Calculated properties

Calculations on ScAsO3 [R3m] with HSE06 hybrid DFT yield a calculated band gap of 5.65 eV. With r²SCAN+rVV10, we obtain for RhSe4 [P2_1/c, monoclinic] a permittivity at 633 nm (ε1) of 14 and a permittivity at 633 nm (ε2) of 13. Calculations on Sm3CuGeS7 [P6_3, hexagonal] with r2SCAN meta-GGA yield an electrons per atom (filled shells, S 3p) of 4.7 and a band centre from the valence band top (filled shells, S 3p) of -2.65 eV. With HSE06 hybrid DFT, we obtain for CrS6F2 [C2/m, monoclinic] a calculated band gap of 2.13 eV. With HSE06 hybrid DFT, we obtain for neutral oxygen at an interstitial site in Cs2KCdF6 [C2/m, monoclinic] (30 atoms per supercell) a density of states within about 0.4 eV of the Fermi level of 0.467 states/eV per atom. Calculations on ZnInAsSe [R3m, rhombohedral] with r²SCAN and r²SCAN+rVV10 yield a static dielectric constant of 12.4. With SCAN+rVV10, we obtain for MoWGe4 [F222, orthorhombic] a density of states within about 0.2 eV of the Fermi level of 0.412 states/eV per atom. Calculations on La2PtN2 [I4/mmm] with r2SCAN meta-GGA yield a nearest neighbours (Pt–N) of 2.10 Å and a nearest neighbours (La–N) of 2.37 Å. Calculations on La2Ag2Au3 [Cmcm, orthorhombic] with r2SCAN meta-GGA yield a states at the Fermi level per eV per atom of its element (La 5d) of 0.99, a states at the Fermi level per eV per atom of its element (La 4f) of 0.12, a states at the Fermi level per eV per atom of its element (Ag 4d) of 0.032 and a states at the Fermi level per eV per atom of its element (Au 5d) of 0.055. Calculations on MgCu2SnTeSe3 [Cm] with r2SCAN meta-GGA yield a density of 5.182 g/cm³, a mean distance to the nearest neighbour of 2.485 Å, a lattice constant a of 8.369 Å, a lattice constant b of 8.342 Å, a lattice constant c of 7.149 Å and a β of the conventional cell of 125.4 °. Calculations on monoclinic HfZrO4(001) [ferroelectric hafnia (100)] with a tetragonal WSi2(001) overlayer with r²SCAN+rVV10 yield a shortest distance across of 1.69 Å and an interface dipole of 0.32 eV. Calculations on Nb2Ga5 [P4/mbm, tetragonal] with r2SCAN meta-GGA yield a mean Bader basin volume (Nb) of 15.3 Å³ and a mean Bader basin volume (Ga) of 17.7 Å³. Calculations on Sn in Ta at 400 K with r2SCAN meta-GGA yield a free energy of segregation to grain boundaries of -0.425 eV, a segregation energy at the deepest site of -0.358 eV and a volume added per dissolved atom of 2.834 Å³. Calculations on monolayer α-In2Se3 (octahedral In down) contacted by VTe2 with r²SCAN+rVV10 with HSE06 band edges (remark: this method failed a lab check: a barrier's change between two contacts, against spectra) yield an electron barrier of -0.135 eV and a hole barrier of 1.673 eV. With DFT (PBEsol), we obtain for Ni3In [Pm-3m] an electron phonon coupling lambda (carriers by spin, minority) of 0.32 and a transport electron phonon coupling (carriers by spin, minority) of 0.36. Calculations on SrMg5Si2 [Immm, orthorhombic] with r2SCAN meta-GGA yield a mean interband ε2 from 800 to 2500 nm of 22.